GaFe₃B in #12 by r2SCAN -> ħω_p 2.53 eV, root mean square (RMS) electron velocity on the Fermi surface 2.71 ×10⁵ m/s, λ × ρ_0 22.4 ×10⁻¹⁶ Ω m², minimum plasma frequency 2.13 eV, Drude plasma energy (maximum over directions) 2.78 eV, ρλ product along the best axis 19.5 ×10⁻¹⁶ Ω m²